DFT results

Crystal, Symmetry, Case, Functional, Remark, Result
Br₄F₂K₂Mo, #69, -, r2SCAN+U+rVV10, -, mean electron mass 5.00 electron masses
Mn₂MoV₃, #123, -, DFT (r2SCAN), -, quadrupole coupling size (Mn) 13.1 MHz; highest NQR line (Mn) 3.92 MHz
F₆KScSn, #143, -, DFT (r2SCAN), -, mean electron mass 1.40 electron masses
ordered Hf₀.₅Ti₀.₅S₃, #6, at 600 K, r2SCAN+rVV10, -, cubic forces at classical thermal displacements percent of harmonic 23; four phonon percent of heat carrying phonons scattering 17; tunnelling percent of conductivity 6
delafossite AgFeO2, R-3m, -, r2SCAN+U, -, gap slope with pressure -6.4 meV/GPa; theoretical gap slope with log volume 0.92 eV; log moment slope with log volume 0.06; hydrostatic bulk modulus 143 GPa
chalcopyrite CuBS₂(103)/orthorhombic SrCaSn(001) heterostructure, -, -, r2SCAN+rVV10 with HSE06 band edges, -, valence offset (film less substrate) -1.77 eV; conduction offset (film less substrate) 0.35 eV
Ba₂Se₄Si, #11, "Tm_Ba center, site 2e at 0.21 0.25 0.04", r2SCAN+rVV10 with HSE06 band edges, 4f levels left out, transition level above valence band (-1/-3) 2.80 eV; transition level below conduction band (-1/-3) 0.45 eV
Si₂Ta₃Zr, #42, -, AM05, -, density of states within about 0.2 eV of the Fermi level 0.594 states/eV per atom